Calculated properties

Fe4ZrYSi4 [P4/mmm] by DFT-r2SCAN -> volume of the conventional unit cell 149.3 Å³, number of formula units Z 1
MnVB8 [P21212] by DFT-PBE -> unit-cell volume 149.4 Å³, number of atoms in the cell 20, volume per atom 7.470 Å³
Ga2In2As3Sb [Cm] by SevenNet-l3i5 (machine-learned potential) -> conventional cell volume (16 atoms) 453.6 Å³
Ca2ScTaO6 [I4/m] by MACE-MPA-0 (machine-learned potential) -> unit cell volume (20 atoms) 254.7 Å³, volume per atom 12.74 Å³
Al3NiRh2 [P4/mmm] by DFT-HSE06 -> cell volume 75.99 Å³, number of atoms in the cell 6, volume per atom 12.66 Å³
Ni5Pd [C2/m] by EAM (force field) -> cell volume 139.7 Å³, number of formula units Z 2
Ta2O5 [Pmmn] by BLYP -> cell volume V 202.4 Å³, number of formula units Z 2, volume per atom 14.46 Å³
Ga5N2PAs2 [R3m] by PET-MAD-S 1.6 (machine-learned potential) -> volume of the conventional unit cell (hexagonal axes) 521.2 Å³, number of atoms in the cell 30, volume per atom 17.37 Å³